HSE06+BSE predicts that γ-Si3N4 in Fd-3m has an index of refraction at 589 nm (excitons included) of 2.263. Experimentally, Si3N4 (amorphous, noncrystalline) has a refractive index of 1.998 (at 1240 nm).